formula	space group	functional	calculated band gap Eg [eV]
Mg2CoH6	Fm-3m, cubic	r2SCAN	0.00
BaCdO2	Pnma	r2SCANh	2.19